- InCr(BO3)2 (space group R-3): r2SCAN+U cell volume (hexagonal axes, Z = 3) 286.5 Å³
- OsSeS (space group P2_13): r2SCAN+rVV10 volume of the unit cell (12 atoms) 194.4 Å³
- L11 PdAg (space group R-3m): HISS unit cell volume (hexagonal axes, 6 atoms) 98.40 Å³
- Sc2IrNi2Pt (space group C2/m): DFT (LDA) volume of the unit cell (Z = 2) 173.4 Å³
- CdSnGeZnS4 (space group Pm): DFT-r2SCAN cell volume V 188.2 Å³, number of atoms in the cell 8
- Ba2BiInSe5 (space group Cmc2_1): r2SCAN+rVV10 cell volume (36 atoms) 1093 Å³
- C6H6N2O4S (space group Cc): rVV10 conventional cell volume 764.2 Å³, number of formula units Z 4
- Mn4Fe6C (space group Cmmm): DFT-r2SCAN unit-cell volume 264.9 Å³, number of atoms in the cell 22